Calculated properties

* RhIr$_3$ (I4/mmm): r²SCAN energy above the convex hull 2 meV per atom, cohesive energy of the solid 6.72 eV/atom, electronic DOS g(E$_F$) 0.92 per eV per atom, bare electronic specific heat coefficient γ 8.68 mJ/(mol K²), density ρ 20.06 g cm⁻³, energy of formation including the spin-orbit interaction -0.030 eV/atom
* RhPdGe (Pnma): r²SCAN energy above the convex hull 0.0 meV per atom, cohesive energy of the solid 4.99 eV/atom, electronic DOS g(E$_F$) 0.47 per eV per atom, bare electronic specific heat coefficient γ 3.30 mJ/(mol K²), density ρ 10.67 g cm⁻³
* W$_5$RuIr$_6$ (Immm): r²SCAN energy above the convex hull 53 meV per atom, cohesive energy of the solid 7.67 eV/atom, electronic DOS g(E$_F$) 0.50 per eV per atom, bare electronic specific heat coefficient γ 14.0 mJ/(mol K²), density ρ 20.44 g cm⁻³, energy of formation including the spin-orbit interaction -0.262 eV/atom
* PtAl$_3$ (P2$_1$/m): r²SCAN energy above the convex hull 57 meV per atom, cohesive energy of the solid 4.79 eV/atom, electronic DOS g(E$_F$) 0.24 per eV per atom, bare electronic specific heat coefficient γ 2.24 mJ/(mol K²), density ρ 7.03 g cm⁻³, energy of formation including the spin-orbit interaction -0.672 eV/atom
* Tl$_3$Mn$_2$SbSe$_6$ (C2/m): r2SCAN+rVV10 energy above the convex hull 7 meV per atom, cohesive energy of the solid 3.32 eV/atom, electronic DOS g(E$_F$) 0.34 per eV per atom, bare electronic specific heat coefficient γ 9.5 mJ/(mol K²), density ρ 7.38 g cm⁻³, energy of formation including the spin-orbit interaction -0.541 eV/atom
* La4NiTe (P21/m): r²SCAN energy above the convex hull 78 meV per atom, cohesive energy of the solid 4.42 eV/atom, electronic DOS g(E$_F$) 0.80 per eV per atom, bare electronic specific heat coefficient γ 11.34 mJ/(mol K²), density ρ 6.51 g cm⁻³, energy of formation including the spin-orbit interaction -0.643 eV/atom
* Ti$_2$Pd$_9$Zn (P4/mmm): r²SCAN energy above the convex hull 3 meV per atom, cohesive energy of the solid 4.55 eV/atom, electronic DOS g(E$_F$) 0.57 per eV per atom, bare electronic specific heat coefficient γ 16.1 mJ/(mol K²), density ρ 10.53 g cm⁻³
* Sc$_3$VFe$_8$ (R3m): r²SCAN energy above the convex hull 4 meV per atom, cohesive energy of the solid 4.66 eV/atom, electronic DOS g(E$_F$) 0.48 per eV per atom, bare electronic specific heat coefficient γ 13.7 mJ/(mol K²), density ρ 6.16 g cm⁻³
* BaGaN (C2/m): r²SCAN energy above the convex hull 53 meV per atom, cohesive energy of the solid 3.85 eV/atom, electronic DOS g(E$_F$) 0.24 per eV per atom, bare electronic specific heat coefficient γ 1.71 mJ/(mol K²), density ρ 5.20 g cm⁻³
* HoFeC2 (Amm2): r²SCAN energy above the convex hull 25 meV per atom, electronic DOS g(E$_F$) 0.38 per eV per atom, bare electronic specific heat coefficient γ 3.60 mJ/(mol K²), density ρ 8.40 g cm⁻³, total magnetic moment μ$_{tot}$ excluding 4f electrons 0.00 μB per formula unit
* TmNiB4 (Pbam): r²SCAN energy above the convex hull 24 meV per atom, electronic DOS g(E$_F$) 0.29 per eV per atom, bare electronic specific heat coefficient γ 4.02 mJ/(mol K²), density ρ 8.04 g cm⁻³
* CsCu$_4$S$_3$ (P4/mmm): r²SCAN energy above the convex hull 14 meV per atom, cohesive energy of the solid 3.67 eV/atom, electronic DOS g(E$_F$) 0.49 per eV per atom, bare electronic specific heat coefficient γ 9.28 mJ/(mol K²), density ρ 5.31 g cm⁻³
* CaRu$_2$AsP (I4mm): r²SCAN energy above the convex hull 0.0 meV per atom, cohesive energy of the solid 5.07 eV/atom, electronic DOS g(E$_F$) 0.26 per eV per atom, bare electronic specific heat coefficient γ 3.05 mJ/(mol K²), density ρ 6.75 g cm⁻³
* CaY$_3$ (R-3m): r²SCAN energy above the convex hull 88 meV per atom, cohesive energy of the solid 3.52 eV/atom, electronic DOS g(E$_F$) 1.26 per eV per atom, bare electronic specific heat coefficient γ 11.88 mJ/(mol K²), density ρ 3.56 g cm⁻³
* YMgSi (P-62m): r²SCAN energy above the convex hull 93 meV per atom, cohesive energy of the solid 4.06 eV/atom, electronic DOS g(E$_F$) 0.39 per eV per atom, bare electronic specific heat coefficient γ 2.76 mJ/(mol K²), density ρ 3.62 g cm⁻³
* NiAs-type CrTe (P6$_3$/mmc): r²SCAN energy above the convex hull 30 meV per atom, cohesive energy of the solid 3.25 eV/atom, electronic DOS g(E$_F$) 0.38 per eV per atom, bare electronic specific heat coefficient γ 1.76 mJ/(mol K²), density ρ 6.28 g cm⁻³, energy of formation including the spin-orbit interaction -0.365 eV/atom
* Y$_2$W$_2$Ge$_2$C (C2/m): r²SCAN energy above the convex hull 51 meV per atom, cohesive energy of the solid 6.21 eV/atom, electronic DOS g(E$_F$) 0.25 per eV per atom, bare electronic specific heat coefficient γ 4.13 mJ/(mol K²), density ρ 9.21 g cm⁻³, energy of formation including the spin-orbit interaction -0.550 eV/atom
* Ni$_2$PtNpO$_8$ (Cmmm): r2SCAN+U energy above the convex hull 39 meV per atom, electronic DOS g(E$_F$) 0.13 per eV per atom, bare electronic specific heat coefficient γ 3.7 mJ/(mol K²), density ρ 8.38 g cm⁻³, DOS at the Fermi level (SOC included) 0.15 per eV per atom
* CaNiZn (P63/mmc): r²SCAN energy above the convex hull 72 meV per atom, cohesive energy of the solid 2.91 eV/atom, electronic DOS g(E$_F$) 0.49 per eV per atom, bare electronic specific heat coefficient γ 3.51 mJ/(mol K²), density ρ 4.65 g cm⁻³
* La2ScHfAs4 (P2/m): r²SCAN energy above the convex hull 27 meV per atom, cohesive energy of the solid 5.30 eV/atom, electronic DOS g(E$_F$) 0.24 per eV per atom, bare electronic specific heat coefficient γ 4.48 mJ/(mol K²), density ρ 6.83 g cm⁻³, energy of formation including the spin-orbit interaction -1.584 eV/atom
* Hf$_5$AuZn$_4$ (P4/mmm): r²SCAN energy above the convex hull 60 meV per atom, cohesive energy of the solid 4.37 eV/atom, electronic DOS g(E$_F$) 0.48 per eV per atom, bare electronic specific heat coefficient γ 11.3 mJ/(mol K²), density ρ 12.48 g cm⁻³, energy of formation including the spin-orbit interaction -0.270 eV/atom
* La2Rh2CuGe3 (Amm2): r²SCAN energy above the convex hull 0.0 meV per atom, cohesive energy of the solid 5.17 eV/atom, electronic DOS g(E$_F$) 0.56 per eV per atom, bare electronic specific heat coefficient γ 10.64 mJ/(mol K²), density ρ 8.04 g cm⁻³
* La2Cu3ZnAl4 (P-4m2): r²SCAN energy above the convex hull 31 meV per atom, cohesive energy of the solid 3.97 eV/atom, electronic DOS g(E$_F$) 0.52 per eV per atom, bare electronic specific heat coefficient γ 12.4 mJ/(mol K²), density ρ 5.61 g cm⁻³
* La$_2$Ag$_7$Al$_3$ (P2/m): r²SCAN energy above the convex hull 4 meV per atom, cohesive energy of the solid 3.54 eV/atom, electronic DOS g(E$_F$) 0.43 per eV per atom, bare electronic specific heat coefficient γ 12.1 mJ/(mol K²), density ρ 7.55 g cm⁻³